GaAl3N4 in Pm
functional: DFT (r2SCAN)
r2SCAN λep at a hole doping of 0.1 h⁺/atom: 0.31
Allen–Dynes log-average phonon frequency (0.1 holes/atom, r2SCAN): 35.4 meV
anisotropic Tc at a doping of 0.1 holes per atom (r2SCAN): 0.2 K
r2SCAN Tc for p-type doping of 0.1 holes per atom: 0.2 K

HgInPSe in R3m
functional: DFT (r2SCAN)
r2SCAN λep at a hole doping of 0.1 h⁺/atom: 0.22
Allen–Dynes log-average phonon frequency (0.1 holes/atom, r2SCAN): 8.6 meV
anisotropic Tc at a doping of 0.1 holes per atom (r2SCAN): 0.0 K
r2SCAN Tc for p-type doping of 0.1 holes per atom: 0.0 K